Simulation summary

Task: estimate the r²SCAN result for BaMgGe (No. 62).
Answer: ρ$_{calc}$ 4.54 g/cm3, energy relative to competing phases 51 meV atom⁻¹ and atomization energy per atom 3.13 eV/atom
When BaMgGe (anti-PbFCl type, P4/nmm) is measured, the density is 4.54 g/cm³ (directly measured density).

Task: estimate the GGA-PBEsol result for Sr$_{2}$Y$_{5}$As$_{4}$ (No. 164).
Answer: ρ$_{calc}$ 4.61 g/cm3 and electronic DOS g(E$_{F}$) 0.69 per eV per atom

Task: estimate the GGA-PBE result for BaVNiAs$_{2}$ (No. 129).
Answer: ρ$_{calc}$ 6.33 g/cm3, energy relative to competing phases 33 meV atom⁻¹, atomization energy per atom 4.26 eV/atom and electronic DOS g(E$_{F}$) 0.78 per eV per atom

Q: What does r²SCAN+rVV10 give for Pb$_{6}$C$_{24}$ClF$_{11}$ (No. 1)?
A: The ρ$_{calc}$ is 5.26 g/cm3, the energy relative to competing phases is 39 meV atom⁻¹, the atomization energy per atom is 6.15 eV/atom and the electronic DOS g(E$_{F}$) is 0.00 per eV per atom.

Task: estimate the r²SCAN result for Ta$_{3}$As$_{2}$Te$_{2}$ (No. 166).
Answer: ρ$_{calc}$ 10.25 g/cm3, energy relative to competing phases 33 meV atom⁻¹, atomization energy per atom 5.39 eV/atom and electronic DOS g(E$_{F}$) 0.42 per eV per atom

Task: estimate the r²SCAN result for LiMnAs (No. 129).
Answer: ρ$_{calc}$ 4.35 g/cm3, energy relative to competing phases 6 meV atom⁻¹ and atomization energy per atom 3.27 eV/atom
When it is measured, the density is 4.02 g/cm³ (LiMnP type, measured density).

Task: estimate the r²SCAN result for Rh$_{3}$ZnAl$_{2}$ (No. 123).
Answer: ρ$_{calc}$ 8.97 g/cm3, energy relative to competing phases -1 meV atom⁻¹, atomization energy per atom 5.13 eV/atom and electronic DOS g(E$_{F}$) 0.198 per eV per atom

Task: estimate the GGA-PBEsol result for KSc$_{3}$Bi$_{2}$Te$_{2}$ (No. 166).
Answer: ρ$_{calc}$ 6.13 g/cm3 and electronic DOS g(E$_{F}$) 0.19 per eV per atom

Task: estimate the r²SCAN+rVV10 result for NaMn$_{2}$AsTe (No. 99).
Answer: ρ$_{calc}$ 4.29 g/cm3, energy relative to competing phases 52 meV atom⁻¹ and atomization energy per atom 3.34 eV/atom

Task: estimate the r²SCAN result for Pb$_{2}$GaNbO$_{6}$ (No. 160).
Answer: ρ$_{calc}$ 8.74 g/cm3, energy relative to competing phases 40 meV atom⁻¹ and atomization energy per atom 5.25 eV/atom

Task: estimate the GGA-PBE result for H$_{3}$B$_{7}$O$_{9}$ (No. 146).
Answer: ρ$_{calc}$ 0.73 g/cm3, energy relative to competing phases 26 meV atom⁻¹ and atomization energy per atom 5.99 eV/atom

Task: estimate the r²SCAN result for LuZrIr2 (Fm-3m).
Answer: ρ$_{calc}$ 14.78 g/cm3, energy relative to competing phases 61 meV atom⁻¹ and electronic DOS g(E$_{F}$) 0.78 per eV per atom

Q: What does r²SCAN give for EuSbO$_{4}$ (No. 13)?
A: The ρ$_{calc}$ is 7.09 g/cm3, the energy relative to competing phases is 44 meV atom⁻¹ and the atomization energy per atom is 4.97 eV/atom.

Q: What does r²SCAN give for sodium nitrate (NaNO$_{3}$) (No. 155)?
A: The ρ$_{calc}$ is 2.24 g/cm3, the energy relative to competing phases is 18 meV atom⁻¹ and the atomization energy per atom is 3.86 eV/atom.
Measurements on NaNO3 (R-3c) find a density of 2.257 g/cm³ (trigonal) and a cohesive energy of 1795.4 kJ/mol, or 3.7216 eV per atom (enthalpy of atomisation at 298 K).

Q: What does r²SCAN+rVV10 give for TlSrCl3 (Pnma)?
A: The ρ$_{calc}$ is 4.25 g/cm3, the energy relative to competing phases is 50 meV atom⁻¹ and the atomization energy per atom is 3.85 eV/atom.

Task: estimate the r²SCAN+rVV10 result for BaAl$_{2}$TeI$_{6}$ (No. 2).
Answer: ρ$_{calc}$ 4.39 g/cm3, energy relative to competing phases 19 meV atom⁻¹ and atomization energy per atom 3.20 eV/atom

Q: What does r²SCAN+rVV10 give for Rb2K2ZnSb2 (R-3m)?
A: The ρ$_{calc}$ is 3.02 g/cm3 and the atomization energy per atom is 2.08 eV/atom.

Task: estimate the r²SCAN+rVV10 result for EuPbBi$_{2}$ (No. 123).
Answer: ρ$_{calc}$ 10.62 g/cm3, energy relative to competing phases 26 meV atom⁻¹, atomization energy per atom 3.19 eV/atom and electronic DOS g(E$_{F}$) 0.64 per eV per atom

Task: estimate the r²SCAN result for copper iron sulfide (CuFeS$_{2}$) (No. 122).
Answer: ρ$_{calc}$ 4.23 g/cm3 and atomization energy per atom 4.16 eV/atom
Experimentally, it has a density of 4.2 g/cm³.

Q: What does r²SCAN+rVV10 give for K$_{2}$WS$_{4}$ (No. 62)?
A: The ρ$_{calc}$ is 3.36 g/cm3, the energy relative to competing phases is -94 meV atom⁻¹ and the atomization energy per atom is 4.36 eV/atom.

Q: What does GGA-PBEsol give for ordered Ba$_{0.5}$Sr$_{0.5}$F$_{2}$ (No. 123)?
A: The ρ$_{calc}$ is 4.742 g/cm3, the avg. NN distance r$_{NN}$ is 2.547 angstrom, the average distance from Sr to its 8 nearest neighbors is 2.531 angstrom and the average distance from Ba to its 8 nearest neighbors is 2.625 angstrom.

Task: estimate the r²SCAN result for Ta$_{3}$Co$_{3}$B$_{2}$P (No. 189).
Answer: ρ$_{calc}$ 12.48 g/cm3, energy relative to competing phases 32 meV atom⁻¹, atomization energy per atom 6.62 eV/atom and electronic DOS g(E$_{F}$) 0.46 per eV per atom

Task: estimate the r²SCAN result for MgTiV$_{2}$N$_{4}$ (No. 164).
Answer: ρ$_{calc}$ 5.31 g/cm3, atomization energy per atom 5.75 eV/atom and electronic DOS g(E$_{F}$) 0.18 per eV per atom

Task: estimate the r²SCAN result for CuPt$_{3}$O$_{6}$ (No. 65).
Answer: ρ$_{calc}$ 11.06 g/cm3, energy relative to competing phases -9 meV atom⁻¹ and atomization energy per atom 4.45 eV/atom